{"formula": "BiSbS₄", "sg": "P1, No. 1", "case": "P1 order with 60% unlike pairs", "xc": "HSE06+D3", "remark": "doubtful: the cells may differ in a second way, such as a distortion that only some of them made, so their differences needn't come from the stated change", "energy per atom referenced to the Cm atomic arrangement [meV/atom]": 0.399}
{"formula": "Ag3AuSb4Te4", "sg": "P-1", "case": "P-1 order with 50% unlike pairs", "xc": "mBEEF", "remark": "doubtful: it includes the strain energy of another functional's geometry", "energy per atom referenced to the Cm atomic arrangement [meV/atom]": -1.640}